First-principles data

| Formula | Space group | Method | Result |
|---|---|---|---|
| trigonal GdAgZnP2 | P3m1 | r2SCAN | calculated energy band gap 0.7 eV |
| tetragonal ThAgAsO | P4/nmm | HSE06 | calculated energy band gap 0.4 eV |
| rhombohedral ordered Hf0.5Zr0.5Cu3 | R-3 | r2SCAN | R(450 nm) 50 %; R(550 nm) 53 %; R(633 nm) 53 %; R(650 nm) 53 % |
| orthorhombic La3InTe6 | Cmc21 | r²SCAN+rVV10 | modulus of rigidity (G) 18 GPa; tensile modulus 46 GPa |